Calculated properties

NaCe₂N₃ in Immm by r²SCAN -> cell volume per atom 15.6 Å³/atom
ScNiPd in C2/m by r²SCAN -> principal EFG component Vzz at the Sc site 1.46 ×10²¹ V/m², EFG asymmetry (Sc) 0.41, magnitude of the Sc quadrupole coupling constant 7.78 MHz, Sc NQR frequency ν_NQR (highest line) 1.64 MHz, principal EFG component Vzz at the Ni site 4.41 ×10²¹ V/m², EFG asymmetry (Ni) 0.11
carbon disulphide in Cmce by r2SCAN+rVV10 -> mh* (harmonic average over directions) 1.640 m_0
Nb4Al3 in I4/mmm, +1.5% biaxial strain in the (001) plane by r²SCAN -> ε⊥ (normal to the (001) plane) -1.072 %
CsRb₂Ir₃S₆ in Cm by PET-MAD-S 1.6+D3(BJ) (machine-learned potential) -> lowest zone-center optical phonon frequency (negative if imaginary) 71.90 cm-1
Ga₄SeSTe₄ in P1 by r²SCAN -> mh* (harmonic average over directions) 0.417 m_0, highest Gamma-point phonon wavenumber of the calculated cell 370.9 cm-1, mixing enthalpy with respect to Cc Ga₂SeTe₂ and Cc Ga₂STe₂ 0.594 meV atom⁻¹
Ca₄Te₂SeS in P2/m by r2SCAN+rVV10 -> rms displacement of Se along the a axis at 298 K 0.092 angstrom, u_rms(Se) along b at 298 K 0.091 angstrom, root-mean-square displacement of selenium along the c axis at 298 K 0.093 angstrom, rms displacement of S along the a axis at 298 K 0.096 angstrom, u_rms(S) along b at 298 K 0.096 angstrom, root-mean-square displacement of sulfur along the c axis at 298 K 0.096 angstrom
Rb₂NiMnCl₆ in R3̄m by r2SCAN+U+rVV10 -> number of electrons in occupied 3p states per Cl atom 5.7, occupied Cl 3p band center relative to the valence band maximum -2.11 eV
Fe3Rh2Ir6 in P-1 by r²SCAN -> maximum sphere-projected spin moment 3.22 μB
LaYZn₂As₂O₂ in P4mm by r²SCAN -> square root of the per-axis mean-square displacement (MSD) of La at 0 K 0.034 angstrom, square root of the per-axis mean-square displacement (MSD) of Y at 0 K 0.038 angstrom, square root of the per-axis mean-square displacement (MSD) of Zn at 0 K 0.048 angstrom, square root of the per-axis mean-square displacement (MSD) of As at 0 K 0.043 angstrom, square root of the per-axis mean-square displacement (MSD) of O at 0 K 0.056 angstrom
Sr₂Ti₆O₁₃ in C2/m by r2SCAN+U -> square root of the per-axis mean-square displacement (MSD) of Sr at 298 K 0.115 angstrom, square root of the per-axis mean-square displacement (MSD) of Ti at 298 K 0.066 angstrom, square root of the per-axis mean-square displacement (MSD) of O at 298 K 0.088 angstrom
Ta4Nb3 in R-3m by SCAN -> density of electronic states g(E) within roughly 0.2 eV on either side of the Fermi level 1.333 states/eV per atom